With DFT (r2SCAN), we obtain for TaNi<sub>12</sub>Si<sub>3</sub> (space group P4/mmm) a Ta-5d N(E<sub>F</sub>) per eV per Ta atom of 0.099, a Ni-3d N(E<sub>F</sub>) per eV per Ni atom of 0.21 and a Si-3p N(E<sub>F</sub>) per eV per Si atom of 0.18.
With r2SCAN+U+rVV10 shifted to the HSE06 gap, we obtain for I8Li6Ti (space group R-3m, rhombohedral) a direct-transition absorption onset at α = 10 × 10⁴ cm⁻¹ of 5.16 eV, a coefficient of direct absorption for 589 nm light of 0.00 per μm and an ideal solar cell efficiency η (thickness L = 0.5 μm, direct absorption) of 0.6 %.